DFT results

Au8In2Ge (Immm, no. 71)
functional: HSE06
theoretical band gap: 0.00 eV